Computed values

PBEsol+DMFT predicts that CoIr₂Ni (C2/m) ([100] axis strained uniaxially by -0.75%) has a maximum long-time d-shell magnetic moment in the paramagnetic phase of 0.823 Bohr magnetons, a maximum equal-time d-shell moment of 1.640 Bohr magnetons and a quasiparticle mass enhancement of 1.745.